Calculated properties

Compound, Space group, Method, Remark, Result
GaAl₃P₄, "P-43m, cubic", GFN1-xTB (tight binding), -, unit cell volume 173.3 Å³; number of formula units Z 1; volume per atom 21.66 Å³
Pt₂PdCs₆, "Immm, orthorhombic", DFT-PBE, -, unit cell volume (18 atoms) 865.6 Å³
ordered Tl₃Ta₀.₅Nb₀.₅Se₄, "P-43m, cubic", DFT-PBEsol, -, unit cell volume (16 atoms) 473.9 Å³; volume per atom 29.62 Å³
InKO₂, "R-3m, rhombohedral", DFT-PBEsol, -, "cell volume V (hexagonal axes, Z = 3) 202.8 Å³"
PtCoHf₆, "Pm-3, cubic", DFT-r2SCAN, -, unit-cell volume 151.4 Å³; number of atoms in the cell 8; volume per atom 18.92 Å³
Cd3HgZn2Te3Se3, Cm, optPBE-vdW, -, cell volume V (24 atoms) 749.0 Å³
PdHf₂N, "Cmcm, orthorhombic", DFT-r2SCAN, -, unit-cell volume (16 atoms) 239.0 Å³
PbGeBr₆, "P312, trigonal", rev-vdW-DF2, -, volume of the conventional unit cell 276.2 Å³; number of formula units Z 1; volume per atom 34.52 Å³
MgCdS₂, "P3m1, trigonal", DFT-r2SCAN, -, cell volume 96.12 Å³; number of formula units Z 1; volume per atom 24.03 Å³
MnNiF₆, "R-3, rhombohedral", r2SCAN+U+rVV10, -, cell volume (hexagonal axes) 265.7 Å³; number of atoms in the cell 24
SnBeAs₂, "R3m, rhombohedral", PET-MAD-S 1.6 (machine-learned potential), -, unit cell volume (hexagonal axes) 270.2 Å³; number of atoms in the cell 12
ordered GaTe₀.₅Se₀.₅, "P-3m1, trigonal", PET-OMAD-S+D3(BJ) (machine-learned potential), -, unit cell volume 406.6 Å³; number of atoms in the cell 16
NiY₂As₂, "P6₃/mmc, hexagonal", DFT-PBEsol, -, cell volume V 200.1 Å³; number of atoms in the cell 10; volume per atom 20.01 Å³
MnMgSSe, "R3m, rhombohedral", DFT-PBEsol, not the ground state, "unit cell volume (hexagonal axes, 12 atoms) 220.4 Å³"
Zn₂Au₂Pd, "R-3m, rhombohedral", MACE-MPA-0 (machine-learned potential), -, "volume of the unit cell (hexagonal axes, 15 atoms) 240.8 Å³"
In₄CdP₄S, "R3m, rhombohedral", PET-OMat-S (machine-learned potential), -, "unit-cell volume (hexagonal axes, Z = 3) 793.1 Å³"
Mn₃ZnO₇, "R-3, rhombohedral", DFT-r2SCAN, -, unit cell volume (hexagonal axes) 701.6 Å³; number of formula units Z 6; volume per atom 10.63 Å³
MgSiSb₂, "R3m, rhombohedral", DFT-PBEsol, -, unit-cell volume (hexagonal axes) 364.4 Å³; number of atoms in the cell 12; volume per atom 30.37 Å³
AlGe₂TaO₆, "Fm-3m, cubic", PET-OMAD-S (machine-learned potential), -, unit cell volume 448.4 Å³; number of atoms in the cell 40
ScNiRhSi2, I-4m2, rSCAN, -, volume of the conventional unit cell 145.4 Å³; number of formula units Z 2
Zn₅HgS₄Te₂, "Cm, monoclinic", DFT-r2SCAN, -, volume of the unit cell (Z = 2) 562.2 Å³; volume per atom 23.42 Å³
SnPb₂MgTe₃S, "Pm, monoclinic", DFT-PBEsol, -, cell volume 237.3 Å³; number of formula units Z 1
IrRbS₂, "R3m, rhombohedral", PET-MAD-S 1.6 (machine-learned potential), -, "cell volume V (hexagonal axes, Z = 3) 254.8 Å³"
SnTi₂CaO₆, "Pmn2₁, orthorhombic", DFT-HSE06, -, volume of the conventional unit cell 238.0 Å³; number of atoms in the cell 20